Simulation summary

compound; space group; case; functional; result
PbO2; C2/m; +3% uniaxial strain along [010]; r2SCAN-L; density of states within about 0.2 eV of the Fermi level 0.192 states/eV per atom
tetragonal AgIn2PSe2; I-4m2; carriers: holes; hybrid DFT (HSE06); "hole mass in HSE06, in the lightest direction 0.52 mₑ; hole mass in HSE06, in the heaviest direction 0.86 mₑ; assured density-of-states mass of the holes in HSE06 0.55 mₑ; complexity factor of the holes in HSE06 0.9; assured complexity factor of the holes in HSE06 0.9; least vertical distance from the holes' band to the next, near its edge, in HSE06 0.08 eV"